DFT results

r2SCAN meta-GGA gives ordered In0.5Ga0.5S (Pmn21) a G of 21 GPa and an elastic modulus of 50 GPa. r2SCAN meta-GGA gives BaSrZn2SiAl (P3m1) (remark: doubtful) an intraband plasma frequency ω_p (isotropic average) of 3.533 eV, an ω_p (basal plane) of 4.306 eV, an intraband plasma frequency ω_p (E ∥ c) of 0.601 eV and a product of resistivity and electron mean free path along the c direction of 290.1 10⁻¹⁶ Ω m². r2SCAN+D3(BJ) gives ZrTe2 (zirconium ditelluride) (R-3m) (-1.2% uniaxial strain along [11-20]) a lowest q = 0 optical phonon frequency ν_opt (minus sign if imaginary) of 101.8 1/cm. r2SCAN+rVV10 gives 2H-VTe2 (P63/mmc) a Hill shear modulus of 18.83 GPa, a Hill-averaged Young's modulus of 47.53 GPa, a maximum spin magnetic moment on a single atom of 1.267 μB, a relative energy (octahedral 1T polymorph taken as zero) of 27.71 meV/atom and a ν (Hill average) of 0.262.